DFT results

[r2SCAN] trigonal AgF₆RbSi (P312): unit cell volume = 154.0 Å³, number of atoms in the cell = 9, volume per atom = 17.11 Å³